Simulation summary

formula; space group; system; theory; mean isomer shift against CaSnO3 or SnO2 [mm/s]
BaMnSnS4; Fdd2; 119Sn Mössbauer spectrum; r²SCAN+rVV10; 1.33
Ba2Ir3ZnSn4; P-4m2; 119Sn Mössbauer spectrum; r2SCAN; 1.76
Mg5Sn3; Cmmm, No. 65; 119Sn Mössbauer effect; r2SCAN; 2.19